When Li$_3$As (P6$_3$/mmc, hexagonal) is calculated with DFT-r2SCAN, the net magnetic moment is 0.00 μB/formula unit. When SrSe$_{11}$O$_{23}$ (P1, triclinic) is calculated with r2SCAN+rVV10, the net magnetic moment is 0.00 μB/formula unit. When GaCuHf (F-43m, cubic) is calculated with DFT-r2SCAN, the net magnetic moment is 0.00 μB/formula unit. When VAu5BeSb3 (P4/m) is calculated with r2SCAN+rVV10, the net magnetic moment is 0.00 μB/formula unit. When TiGe (Cmcm) is calculated with DFT-r2SCAN, the net magnetic moment is 0.00 μB/formula unit. When Au$_2$ThP$_2$ (I4$_1$/amd, tetragonal) is calculated with DFT-r2SCAN, the net magnetic moment is 0.00 μB/formula unit. When BiRu$_2$LaO$_6$ (R32, rhombohedral) is calculated with DFT-PBE (remark: another spin order may be lower), the net magnetic moment is 1.58 μB/formula unit. When Sr2FeIrO6 (C2/m) is calculated with PBE+U, the net magnetic moment is 2.0 μB/formula unit. When TiInBa$_2$Se$_5$ (Cmc2$_1$, orthorhombic) is calculated with r2SCAN+rVV10, the net magnetic moment is 0.00 μB/formula unit. We ran r2SCAN+U on TcMnBa$_2$O$_6$ (P-3m1, trigonal) and found that its net magnetic moment is 0.00 μB/formula unit. We ran HSEsol on AlCaSr$_2$O$_4$F (Ima2, orthorhombic) and found that its net magnetic moment is 0.00 μB/formula unit. When VMnO$_2$S$_2$ (Pm, monoclinic) is calculated with DFT-PBEsol (remark: another spin order may be lower), the net magnetic moment is 3.33 μB/formula unit. We ran DFT-PBE on ferberite (WFeO$_4$) (remark: other calculations of this phase find no net moment) and found that its net magnetic moment is 4.00 μB/formula unit. When Mg$_2$Gd$_2$Sr (I4/mmm, tetragonal) is calculated with DFT-PBE, the net magnetic moment is 0.00 μB/formula unit. We ran DFT-PBEsol on TiCaN$_2$ (Pmc2$_1$, orthorhombic) and found that its net magnetic moment is 0.00 μB/formula unit. We ran LAK on Ni$_2$Fe (Cmmm, orthorhombic) and found that its net magnetic moment is 4.54 μB/formula unit.